Within r2SCAN, AgHg2InSe3S (Cm, monoclinic) is found to have a density of 6.652 g/cm³, a mean distance to the nearest neighbour of 2.564 Å, a lattice constant a of 8.635 Å, a lattice constant b of 8.616 Å, a lattice constant c of 7.355 Å and a β of the conventional cell of 125.5 °.
Within r2SCAN+U, Cs2UI4Br2 (P-1) is found to have a mean electron mass of 48.00 electron masses.
MgGe2Te3 (Immm, orthorhombic) was studied in r2SCAN+rVV10, where its nearest neighbours (Ge–Te) equals 2.96 Å and its nearest neighbours (Mg–Te) equals 2.96 Å.
Within HSE06, Ag4(SeO3)Se (P213) (no spin) is found to have an energy of formation of -0.37 eV per atom.